Computed values

CsNa₂Pb₂Cl₇ (I4/mmm) by PBEsol → E_form -1.53 eV per atom
Cs₃AgSe (Pnma) by r²SCAN → ρ 3.41 g cm⁻³, energy above the convex hull of competing phases 126 meV/atom, energy of cohesion 2.13 eV per atom
Ca₆Sb₃As (R3̄c) by HSE06 → calculated E_g (direct) 0.52 eV
SrMg₂Pd₂ (Pnma) by r²SCAN → net magnetization 0.00 μB/atom
NaFeO2 (P3121) by r2SCAN+U → ρ 3.45 g cm⁻³, energy above the convex hull of competing phases 47 meV/atom [expt.: NaFeO2 (phase not stated): density 4.05 g/cm³]
TiHfC₂ (P4/mmm) by r²SCAN → cell volume per atom 11.4 A^3/atom
InGa2AlO6 (R3) by TPSS (remark: doubtful: it includes the strain energy of another functional's geometry) → E_form -2.10 eV per atom
Hf₂Nb₂C₂Te₃ (P6̄m2) by PBE → ρ 8.46 g cm⁻³, energy of cohesion 6.19 eV per atom, N(E_F) 0.14 per eV per atom
BaCaGe₄ (P6/mmm), wavelength: 800, thickness: 10 by PBEsol, from the optical spectrum → free-carrier plasma frequency ω_p 4.84 eV
NaZnAs (P4/nmm) by PBE → ρ 4.33 g cm⁻³, energy of cohesion 2.14 eV per atom
Lu₂IrSiTe (R3m) by r²SCAN → E_form -1.27 eV per atom
HfSiC2 (P-4m2) by PBEsol → E_form 0.01 eV per atom
Bi₃O₂S₂Cl (I4mm) by r2SCAN+D4 (remark: or more) → electron effective mass in the heaviest direction 50 m₀, highest hole effective mass in any crystal direction 50 m₀
HfZr2Au (P42/mmc) by PBEsol → phonon-limited electrical resistivity at 300 K in the lowest-resistivity direction 47.15 μΩ-cm, resistivity anisotropy ρ_max/ρ_min 1.02, Ziman resistivity ρ_e-ph at T = 77 K 8.66 μΩ-cm, temperature coefficient of the phonon-limited resistivity at 300 K 0.35 % per K, Drude scattering time τ at 300 K 6.8 fs, DFT-PBEsol intraband plasma frequency 3.87 eV
NbO₂F (niobium dioxide fluoride) (Pmma) by r²SCAN → clamped-ion dielectric permittivity ε(∞) 4.43, lowest optic-mode frequency ω_opt,min -85 1/cm, max. Gamma-point phonon frequency (incl. LO/TO splitting) 1018 1/cm, highest principal index of refraction 2.36, largest principal Born effective charge of Nb 10.18 e
Ga2TeSe (R3m), sheet, 3 layers by LDA → cleaving energy 0.18 J/m2